Calculated properties

| Formula | Symmetry | Theory | Remark | Result |
|---|---|---|---|---|
| Cs4SnGe3Br12 | Im-3m | r2SCAN+rVV10 shifted to the HSE06 gap | - | direct absorption at 589 nm 15 per μm; efficiency of an ideal solar cell 0.5 μm thick by direct absorption 24.1 % |
| Er6IrI10 | P-1, triclinic | r2SCAN+rVV10 shifted to the HSE06 gap | 4f levels left out | direct absorption at 589 nm 11 per μm |
| CrPTe | P2<sub>1</sub>3 | r2SCAN shifted to the HSE06 gap | - | direct absorption at 589 nm 26 per μm; efficiency of an ideal solar cell 0.5 μm thick by direct absorption 20.4 % |